Calculated properties

| Crystal | Theory | Remark | Electron barrier [eV] | Hole barrier [eV] |
|---|---|---|---|---|
| Pt2Te3(0001)/Pr2O2Se(0001) interface | r2SCAN+rVV10 with HSE06 band edges | this method failed a lab check: a barrier's change between two metals on one substrate; 4f levels left out | 2.45 | 0.55 |
| LaSn3(111)/Ag2BaS2(0001) interface | r2SCAN+rVV10 with HSE06 band edges | this method failed a lab check: a barrier's change between two metals on one substrate | 0.47 | 1.52 |
| Ta(110)/GeS(100) interface, coincidence cell 2 | r2SCAN+rVV10 with HSE06 band edges | this method failed a lab check: a barrier's change between two metals on one substrate | 0.919 | 0.770 |
| Ni2Si(100)/Rb2SnCl6(100) interface | r2SCAN+rVV10 with HSE06 band edges | this method failed a lab check: a barrier's change between two metals on one substrate | 0.50 | 3.27 |